defect chalcopyrite ZnAl2Se4
functional: HSE06 with spin-orbit coupling where it matters, at 300 K
density-of-states mass of the holes in HSE06: 1.65 mₑ

Cd3BeSe4 (P-43m)
functional: HSE06 with spin-orbit coupling where it matters, at 300 K
density-of-states mass of the holes in HSE06: 1.92 mₑ

ordered Rb1.5Na0.5RuO4 (P-3m1)
functional: HSE06 with spin-orbit coupling where it matters, at 300 K
remark: without spin-orbit coupling
density-of-states mass of the holes in HSE06: 15.25 mₑ